First-principles data

RPBE run on ThRu3C (Pm-3m, no. 221), (111) surface finished: ΔE_N (RPBE) = -1.17 eV